| compound | space group | functional | result |
|---|---|---|---|
| Ag₄CdS₇Si₂ | Cc | DFT (r2SCAN) | G-modulus 15.5 GPa; Young's modulus (Y) 42.2 GPa; Poisson coefficient 0.36; density ρ 4.49 g/cm3; modulus of hydrostatic compression 51.0 GPa; universal elastic anisotropy index 0.28 |
| NbO₆Ra₂V | I4/mmm | hybrid DFT (HSE06) | largest magnitude of the magnetisation integrated over one V-centred atomic sphere 1.55 Bohr magnetons |